Computed values

At the r2SCAN+rVV10 level, monoclinic InTeI (space group P21/c) shows an iodine electric field gradient (Vzz) of 51.0 ×10²¹ V/m², an EFG asymmetry (I) of 0.06, a magnitude of CQ(I) of 849 MHz and an I NQR frequency ν_NQR (highest line) of 254 MHz.
At the r2SCAN+rVV10 level, cubic LuAgCs2Cl6 (space group Fm-3m) shows a cesium electric field gradient (Vzz) of 0.00 ×10²¹ V/m², a silver electric field gradient (Vzz) of 0.00 ×10²¹ V/m², a lutetium electric field gradient (Vzz) of 0.00 ×10²¹ V/m², a chlorine electric field gradient (Vzz) of 6.45 ×10²¹ V/m², an EFG asymmetry (Cl) of 0.00 and a magnitude of CQ(Cl) of 12.7 MHz.
At the r²SCAN level, orthorhombic ZrScCuSe4 (space group Imma) shows a copper electric field gradient (Vzz) of -0.88 ×10²¹ V/m², an EFG asymmetry (Cu) of 0.89, a magnitude of CQ(Cu) of 4.66 MHz, a Cu NQR frequency ν_NQR (highest line) of 2.62 MHz, a scandium electric field gradient (Vzz) of 0.96 ×10²¹ V/m² and an EFG asymmetry (Sc) of 0.14.
At the r²SCAN level, rhombohedral Na2SnB2O6 (space group R-3) shows a sodium electric field gradient (Vzz) of -0.014 ×10²¹ V/m², an EFG asymmetry (Na) of 0.00, a magnitude of CQ(Na) of 0.034 MHz, a Na NQR frequency ν_NQR (highest line) of 0.017 MHz, a tin electric field gradient (Vzz) of -1.06 ×10²¹ V/m² and an EFG asymmetry (Sn) of 0.00.
At the r2SCAN+U level, orthorhombic Na2CoPO4F (space group Pbcn) shows a cobalt electric field gradient (Vzz) of 9.07 ×10²¹ V/m², an EFG asymmetry (Co) of 0.26, a magnitude of CQ(Co) of 92.2 MHz, a Co NQR frequency ν_NQR (highest line) of 19.6 MHz, a phosphorus electric field gradient (Vzz) of -1.96 ×10²¹ V/m² and an EFG asymmetry (P) of 0.39.
At the r²SCAN level, 3R-ScAgO2 shows a silver electric field gradient (Vzz) of -19.3 ×10²¹ V/m², an EFG asymmetry (Ag) of 0.00, a scandium electric field gradient (Vzz) of 3.73 ×10²¹ V/m², an EFG asymmetry (Sc) of 0.00, a magnitude of CQ(Sc) of 19.9 MHz and a Sc NQR frequency ν_NQR (highest line) of 4.26 MHz.
At the r²SCAN level, tetragonal NiZrMg2 (space group P4mm) shows a zirconium electric field gradient (Vzz) of 1.02 ×10²¹ V/m², an EFG asymmetry (Zr) of 0.00, a magnitude of CQ(Zr) of 4.33 MHz, a Zr NQR frequency ν_NQR (highest line) of 1.30 MHz, a nickel electric field gradient (Vzz) of -0.75 ×10²¹ V/m² and an EFG asymmetry (Ni) of 0.00.
At the r2SCAN+rVV10 level, orthorhombic MnEuSrSe3 (space group Cmcm) shows a strontium electric field gradient (Vzz) of -3.50 ×10²¹ V/m², an EFG asymmetry (Sr) of 0.15, a magnitude of CQ(Sr) of 25.8 MHz, a Sr NQR frequency ν_NQR (highest line) of 4.29 MHz, a europium electric field gradient (Vzz) of 5.53 ×10²¹ V/m² and an EFG asymmetry (Eu) of 0.35.
At the r2SCAN+rVV10 level, orthorhombic VAg2CsSe4 (space group Ama2) shows a cesium electric field gradient (Vzz) of -4.23 ×10²¹ V/m², an EFG asymmetry (Cs) of 0.64, a magnitude of CQ(Cs) of 0.351 MHz, a Cs NQR frequency ν_NQR (highest line) of 0.072 MHz, a vanadium electric field gradient (Vzz) of -1.29 ×10²¹ V/m² and an EFG asymmetry (V) of 0.95.
At the r²SCAN level, Ho4Ni2InGe4 (space group C2/m) shows a nickel electric field gradient (Vzz) of -2.64 ×10²¹ V/m², an EFG asymmetry (Ni) of 0.53, a magnitude of CQ(Ni) of 10.4 MHz, a Ni NQR frequency ν_NQR (highest line) of 5.42 MHz, an indium electric field gradient (Vzz) of -7.89 ×10²¹ V/m² and an EFG asymmetry (In) of 0.49.
According to r²SCAN, tetragonal Al2Ir2FeMnV2 (space group P-4m2) has a vanadium electric field gradient (Vzz) of -0.11 ×10²¹ V/m², an EFG asymmetry (V) of 0.97, a magnitude of CQ(V) of 0.142 MHz, a V NQR frequency ν_NQR (highest line) of 0.027 MHz, a manganese electric field gradient (Vzz) of -0.12 ×10²¹ V/m² and an EFG asymmetry (Mn) of 0.00.
At the r²SCAN level, rhombohedral GdSiO (space group R-3m) shows a gadolinium electric field gradient (Vzz) of 4.98 ×10²¹ V/m², an EFG asymmetry (Gd) of 0.01, a magnitude of CQ(Gd) of 153 MHz, a Gd NQR frequency ν_NQR (highest line) of 76.4 MHz, a silicon electric field gradient (Vzz) of -3.44 ×10²¹ V/m² and an EFG asymmetry (Si) of 0.00.
At the r2SCAN+rVV10 level, trigonal BiHgAs (space group P3m1) shows a bismuth electric field gradient (Vzz) of -6.63 ×10²¹ V/m², an EFG asymmetry (Bi) of 0.00, a magnitude of CQ(Bi) of 67.6 MHz, a Bi NQR frequency ν_NQR (highest line) of 11.3 MHz and an EFG asymmetry (As) of 0.00.
At the r²SCAN level, tetragonal In2AgPt9 (space group P4/mmm) shows a silver electric field gradient (Vzz) of 0.36 ×10²¹ V/m², an EFG asymmetry (Ag) of 0.00, an indium electric field gradient (Vzz) of -0.72 ×10²¹ V/m², an EFG asymmetry (In) of 0.00, a magnitude of CQ(In) of 13.4 MHz and an In NQR frequency ν_NQR (highest line) of 2.23 MHz.
At the r²SCAN level, tetragonal ZnIrNiTi (space group I-4m2) shows a titanium electric field gradient (Vzz) of -0.62 ×10²¹ V/m², an EFG asymmetry (Ti) of 0.00, a magnitude of CQ(Ti) of 3.73 MHz, a Ti NQR frequency ν_NQR (highest line) of 0.800 MHz and an EFG asymmetry (Ni) of 0.00.
At the r²SCAN level, orthorhombic RhEu3 (space group Pnma) shows a rhodium electric field gradient (Vzz) of 4.17 ×10²¹ V/m² and an EFG asymmetry (Rh) of 0.61.
According to r²SCAN, orthorhombic Y4LaS6 (space group Cmcm) has a lanthanum electric field gradient (Vzz) of 14.2 ×10²¹ V/m², an EFG asymmetry (La) of 0.75, a magnitude of CQ(La) of 70.8 MHz and a La NQR frequency ν_NQR (highest line) of 14.3 MHz.
At the r2SCAN+rVV10 level, orthorhombic In2Sr3P4 (space group Pnnm) shows an indium electric field gradient (Vzz) of -3.47 ×10²¹ V/m², an EFG asymmetry (In) of 0.67, a magnitude of CQ(In) of 64.9 MHz and an In NQR frequency ν_NQR (highest line) of 10.4 MHz.
At the r2SCAN+rVV10 level, KHg2AlBr4 (space group P1) shows a potassium electric field gradient (Vzz) of -0.79 ×10²¹ V/m², an EFG asymmetry (K) of 0.54, a magnitude of CQ(K) of 1.15 MHz, a K NQR frequency ν_NQR (highest line) of 0.602 MHz, an aluminum electric field gradient (Vzz) of 0.46 ×10²¹ V/m² and an EFG asymmetry (Al) of 0.71.
At the r²SCAN level, tetragonal InZnIr2Co2Ti2 (space group P-4m2) shows a cobalt electric field gradient (Vzz) of 0.24 ×10²¹ V/m², an EFG asymmetry (Co) of 0.92, a magnitude of CQ(Co) of 2.48 MHz, a Co NQR frequency ν_NQR (highest line) of 0.482 MHz, a zinc electric field gradient (Vzz) of 0.24 ×10²¹ V/m² and an EFG asymmetry (Zn) of 0.00.
At the r2SCAN+rVV10 level, triclinic C10H11FeN4O3S (space group P-1) shows an iron electric field gradient (Vzz) of 4.50 ×10²¹ V/m², an EFG asymmetry (Fe) of 1, a sulfur electric field gradient (Vzz) of 20.1 ×10²¹ V/m², an EFG asymmetry (S) of 0.84, a magnitude of CQ(S) of 33.8 MHz and a S NQR frequency ν_NQR (highest line) of 18.8 MHz.
According to r2SCAN+rVV10, monoclinic Sn4AsSe6 (space group Cc) has an arsenic electric field gradient (Vzz) of -14.5 ×10²¹ V/m², an EFG asymmetry (As) of 0.35, a magnitude of CQ(As) of 109 MHz and an As NQR frequency ν_NQR (highest line) of 55.7 MHz.
At the r2SCAN+U level, rhombohedral UYO4 (space group R-3m) shows an yttrium electric field gradient (Vzz) of -2.71 ×10²¹ V/m² and an EFG asymmetry (Y) of 0.54.
At the r²SCAN level, monoclinic Rh2NiNa2Se6 (space group C2/m) shows a sodium electric field gradient (Vzz) of -0.35 ×10²¹ V/m², an EFG asymmetry (Na) of 0.11, a magnitude of CQ(Na) of 0.891 MHz, a Na NQR frequency ν_NQR (highest line) of 0.446 MHz, a nickel electric field gradient (Vzz) of 1.93 ×10²¹ V/m² and an EFG asymmetry (Ni) of 0.92.